Calculated properties

Q: What does r2SCAN give for NaLi3Hf2N4 (P3m1, trigonal)?
A: The unit cell volume (10 atoms) is 110.7 Å³.

Q: What does r2SCAN+rVV10 give for AlHCl4 (C2/c, monoclinic)?
A: The unit cell volume (24 atoms) is 551.0 Å³.

Task: estimate the HSE06 result for NbVBr6 (I4/mmm, tetragonal).
Answer: unit cell volume 564.9 Å³, number of formula units Z 2 and volume per atom 35.31 Å³

Q: What does r2SCAN+rVV10 give for C3H5N5O (P21/c, monoclinic)?
A: The unit cell volume is 503.4 Å³, the number of formula units Z is 4 and the volume per atom is 8.990 Å³.

Q: What does r2SCAN give for beta-VO(PO4) (Pnma)?
A: The unit cell volume is 333.2 Å³ and the number of formula units Z is 4.

Q: What does r2SCANh give for RbAcSn2O6 (P4/mmm)?
A: The unit cell volume (Z = 1) is 137.4 Å³ and the volume per atom is 13.74 Å³.

Q: What does PBEsol give for Cd5ZnS6 (R3, rhombohedral)?
A: The unit cell volume (hexagonal axes) is 856.0 Å³ and the number of formula units Z is 3.

Task: estimate the SevenNet-0 (machine-learned potential) result for WMo2N3 (P-3m1).
Answer: unit cell volume 123.0 Å³ and number of atoms in the cell 12

Q: What does r2SCAN+rVV10 give for C18H15ClN2O2S (P-1, triclinic)?
A: The unit cell volume (Z = 2) is 809.6 Å³.

Task: estimate the r2SCAN result for AgScMoO5 (I4/mmm).
Answer: unit cell volume 557.1 Å³, number of formula units Z 4 and volume per atom 17.41 Å³

Task: estimate the PBEsol+D3 result for ZnAlNO (Pca21, orthorhombic).
Answer: unit cell volume (Z = 4) 174.7 Å³

Task: estimate the r2SCAN+U result for Bi2CoTiO6 (P21/c, monoclinic).
Answer: unit cell volume 243.4 Å³, number of formula units Z 2 and volume per atom 12.17 Å³